Formula; Space group; Case; Method; Remark; Result; observed
Ca3As2F; C2/c; -; r²SCAN; -; "As 4s PDOS per atom integrated over occupied states 1.8; band center ε_4s − E_VBM of occupied As states -9.52 eV; As 4p PDOS per atom integrated over occupied states 4.7; band center ε_4p − E_VBM of occupied As states -1.41 eV; F 2p PDOS per atom integrated over occupied states 5.8; band center ε_2p − E_VBM of occupied F states -6.64 eV"; -
MgZnCo4S8; F-43m, #216; -1% biaxial strain in the (111) plane; PBEsol; -; "strain-induced change in total energy 2.241 meV/atom; avg. in-plane stress (+ = tension) -2.149 GPa"; -
Cs2KAuF6; Fm-3m, #225; -; r2SCAN shifted to the HSE06 gap; -; "refractive index n (λ → ∞) 1.59; high-frequency dielectric constant 2.54; refractive index at 589 nm 1.62; Abbe number V_d 22; photon energy at which the direct absorption coefficient reaches 1 μm⁻¹ 3.09 eV; computed energy difference ΔE (absorption onset minus band gap) 0.00 eV"; -
Y2Ir2Si; C2/c, #15; -; r²SCAN; -; "average atomic basin volume of yttrium from Bader analysis 15.2 Å^3; average atomic basin volume of iridium from Bader analysis 25.9 Å^3; average atomic basin volume of silicon from Bader analysis 16.4 Å^3"; -
VPt2S4Te2; C2/m, #12; -; HISS; -; maximum atom-resolved spin moment 1.879 μB; -
AcAu2; P6/mmm; (10-11) surface; r2SCAN+rVV10; -; WF 3.2 eV; -
VCrRh2; P4/mmm, #123; -; r²SCAN; -; maximum spin moment within an atomic sphere 2.76 μB; -
Gd3AlS6; Cmc2_1, #36; -; HSE06; -; computed band gap 3.1 eV; -
CuNbMo2Se6; Cmc21; -; HSE06; -; E_form -0.8 eV per atom; -
Li2MgCl2Br2; Cmmm, #65; -; PBEsol+D3(BJ); -; lowest zone-center optical phonon frequency (negative if imaginary) 93.27 cm⁻¹; -
Bi4Ge3O12; I-43d; -; revTPSS; -; "shear modulus of a randomly oriented polycrystal 42.3 GPa; E_iso 100 GPa; ν_iso 0.182; elastic modulus C11 112 GPa; elastic modulus C12 22.9 GPa; elastic modulus C13 22.9 GPa"; C11 115.8 GPa (single crystal, 298 K), C12 27 GPa (single crystal, 298 K)
Ba2SrY2Cu2PtO10; C2/m, #12; -; HSE06; -; "computed minimum direct band gap 3.68 eV; computed E_gap with SO coupling 3.54 eV"; -
SrY2S4; Pnma, #62; Li_{Sr}, in the growth that favours it most; r2SCAN with HSE06 band edges; further charges may be stable; formation energy for E_F in the middle of the band gap 0.41 eV; -
hexagonal Ti3Se4(11-20) on an orthorhombic Cs2Se3(110) substrate; -; -; r2SCAN+rVV10; -; "shortest film–substrate distance 2.58 Å; interface dipole Δ 1.31 eV"; -
PuSeI; Pmmn, #59; -; r2SCAN+rVV10; -; "average atomic basin volume of plutonium from Bader analysis 22.2 Å^3; average atomic basin volume of selenium from Bader analysis 36.6 Å^3; average atomic basin volume of iodine from Bader analysis 51.5 Å^3"; -
Sr3Ca5Mn7FeO24; Cm, #8; -; r2SCAN+U; -; net spin moment 0.2 μB/atom; -
Sc2MgAu4Al; R-3m, #166; -; r²SCAN; -; "unscreened Drude plasma frequency ħω_p 5.02 eV; lowest plasmon energy 11.66 eV; plasmonic FOM (−Re ε/Im ε) at 633 nm 0.96; fraction of incident sunlight absorbed by an opaque specimen 32 %; visible light transmittance of a 10 nm film 46 %; hyperbolic spectral bandwidth Δ(ħω) 0.00 eV"; -
In2AlGaSe4; P1, #1; -; r²SCAN; -; E_form -0.7 eV per atom; -
K3Ni2PaO6; C2/m; -; r2SCAN+U; -; E_form -2.2 eV per atom; -
TiWSe2Te2; P-6m2, #187; -; rVV10; -; mean atomic volume 25 Å³ per atom; -
K3LiCr2Cl9; P-3m1; -; r2SCAN+U; -; "effective DOS N_v (T = 300 K) 1.5e+20 cm⁻³; energy offset ΔE to the next same-spin valence band 1.47 eV; energy offset to the valence-band maximum of the other spin channel 1.84 eV"; -
Ge3Pb5; R3m, #160; -; HSE06; -; computed band gap 0.0 eV; -
GaVO4; P1; -; PBEsol; -; E_form -2.2 eV per atom; -
LiInPaBr6; P-31c; -; r2SCAN+rVV10; -; "ab-plane effective electron mass 21 m_e; conduction-band effective mass along c 42 m_e"; -